Simulation summary

At the r2SCAN meta-GGA level, CaN₂Nb (space group R3̄m) shows an energy width of the hyperbolic regime of 0.23 eV, a metric chroma (C*) of 13, a lightness in CIE L*a*b* colour space of 60, an a* of -9, a yellowness (b*) of -9 and a minimum ħω_p over polarizations of 3.65 eV.

At the r2SCAN+rVV10 level, RuRh2 (space group I4/mmm) shows an energy width of the hyperbolic regime of 0.00 eV, a metric chroma (C*) of 3, a lightness in CIE L*a*b* colour space of 92, an a* of -1, a yellowness (b*) of 2 and a minimum ħω_p over polarizations of 7.21 eV.

At the r2SCAN meta-GGA level, TaWB (space group Cmcm) shows an energy width of the hyperbolic regime of 0.00 eV, a metric chroma (C*) of 2, a lightness in CIE L*a*b* colour space of 77, an a* of 1, a yellowness (b*) of 2 and a minimum ħω_p over polarizations of 4.51 eV.

According to r2SCAN meta-GGA, Dy3Al4 (space group Immm) has an energy width of the hyperbolic regime of 0.00 eV, a metric chroma (C*) of 3, a lightness in CIE L*a*b* colour space of 75.2, an a* of 1, a yellowness (b*) of 2 and a minimum ħω_p over polarizations of 2.68 eV.

At the r2SCAN meta-GGA level, CoSiZr (space group Pnma) shows an energy width of the hyperbolic regime of 0.00 eV, a metric chroma (C*) of 3, a lightness in CIE L*a*b* colour space of 76, an a* of -1, a yellowness (b*) of 3 and a minimum ħω_p over polarizations of 1.80 eV.

According to r2SCAN meta-GGA, PtTe₂ (platinum ditelluride) (space group R3̄m) has an energy width of the hyperbolic regime of 0.00 eV, a metric chroma (C*) of 2, a lightness in CIE L*a*b* colour space of 77, an a* of -2, a yellowness (b*) of 1 and a minimum ħω_p over polarizations of 2.53 eV.

At the r2SCAN meta-GGA level, antiperovskite tetramanganese nitride (space group Pm3̄m) shows an energy width of the hyperbolic regime of 0.00 eV, a metric chroma (C*) of 6, a lightness in CIE L*a*b* colour space of 74.3, an a* of -3, a yellowness (b*) of 5 and a minimum ħω_p over polarizations of 3.26 eV.

According to r2SCAN meta-GGA, HfSi₂Ta₃ (space group Fmm2) has an energy width of the hyperbolic regime of 0.00 eV, a metric chroma (C*) of 1, a lightness in CIE L*a*b* colour space of 76.5, an a* of 1, a yellowness (b*) of 1 and a minimum ħω_p over polarizations of 2.91 eV.